Calculated properties

La₂SeSF₂ [Imm2, #44] by DFT-LDA → cell volume V 235.5 Å³, number of formula units Z 2